Computed values

When a random mixed crystal of Mg0.75Cr0.25O [Fm-3m] is calculated with r2SCAN (remark: The cell didn't keep the structure that is given, since it was strained by 5%, so its values are those of a distorted form), the mean lengths of the given structures bonds (Mg–O) is 2.12 Å and the mean lengths of the given structures bonds (Cr–O) is 2.18 Å.